Calculated properties

Within r²SCAN+rVV10, Na4P2S6 (C2/m) is found to have a unit cell volume (24 atoms) of 530.6 Å³ and a volume per atom of 22.11 Å³.
Within rVV10, orthorhombic SiS2 (Ibam) is found to have a volume of the unit cell (12 atoms) of 292.3 Å³.
Within DFT (PBEsol), rock-salt YSe (Fm-3m) is found to have a volume of the unit cell of 184.3 Å³, a number of atoms in the cell of 8 and a volume per atom of 23.04 Å³.
orthorhombic Ce2Ru5Ge4 (Fmmm) was studied in r2SCAN meta-GGA, where its conventional cell volume equals 804.8 Å³, its number of formula units Z equals 4 and its volume per atom equals 18.29 Å³.
Ga3AlN2Sb2 (Pm) was studied in r2SCAN meta-GGA, where its unit cell volume equals 152.0 Å³ and its number of atoms in the cell equals 8.
Within rev-vdW-DF2, beta-AuSe is found to have a conventional cell volume of 187.0 Å³, a number of atoms in the cell of 8 and a volume per atom of 23.37 Å³.
monoclinic Rb2Hg2PdCl8 (C2/m) was studied in r²SCAN+rVV10, where its unit cell volume equals 698.1 Å³, its number of atoms in the cell equals 26 and its volume per atom equals 26.85 Å³.
Al2Hf3N5 (P3m1) was studied in r2SCAN meta-GGA, where its unit cell volume equals 114.8 Å³ and its number of formula units Z equals 1.
rhombohedral Pb2PoBr2 (R-3m) was studied in rev-vdW-DF2, where its unit cell volume (hexagonal axes, 15 atoms) equals 541.5 Å³.
Within WC, CaFe7O12 (Im-3) (remark: not the ground state) is found to have a unit-cell volume of 358.1 Å³ and a number of formula units Z of 2.
monoclinic AlHF2 (C2/c) was studied in r2SCAN meta-GGA, where its volume of the unit cell equals 163.2 Å³, its number of atoms in the cell equals 16 and its volume per atom equals 10.20 Å³.
Within DFT (PBE), BaCaSn2O6 (P4/mmm) is found to have a unit cell volume of 140.0 Å³, a number of formula units Z of 1 and a volume per atom of 14.00 Å³.
Within DFT (PBEsol), ZrTi3Co2Ni2Ge4 (Pm) is found to have a cell volume V of 166.4 Å³, a number of formula units Z of 1 and a volume per atom of 13.87 Å³.
rhombohedral ordered ZnSe0.75S0.25 (R3m) was studied in r²SCAN+rVV10, where its conventional cell volume (hexagonal axes, 24 atoms) equals 519.1 Å³.
tetragonal MgNiRh2C (P4/mmm) was studied in r2SCAN meta-GGA, where its volume of the conventional unit cell (Z = 1) equals 61.55 Å³.
Within DFT-LDA, monoclinic PtRhCu10 (C2/m) is found to have a cell volume V of 275.0 Å³ and a number of formula units Z of 2.